| Formula | Symmetry | Functional | Result |
|---|---|---|---|
| BeAl2Te4 | #121 | HSE06+D3 | volume of the conventional unit cell 394.0 Å³; number of formula units Z 2 |
| Co3Ir | #221 | DFT-r2SCAN | volume of the conventional unit cell (Z = 1) 48.20 Å³ |